Simulation summary

Within r2SCAN, recoil-free γ-ray resonance absorption by iron-57 in K2FeC4O4 [Fddd, no. 70] is found to have a Fe IS vs. α-Fe of -0.44 mm/s, a quadrupole splitting ΔEQ of Fe of 0.22 mm/s, an electric field gradient Vzz at Fe of 1.31 ×10²¹ V/m² and an EFG asymmetry parameter η at the Fe site of 0.19.

Within r2SCAN, recoil-free γ-ray resonance absorption by iron-57 in half-Heusler FeTiTe is found to have a Fe IS vs. α-Fe of 0.21 mm/s and a quadrupole splitting ΔEQ of Fe of 0.00 mm/s.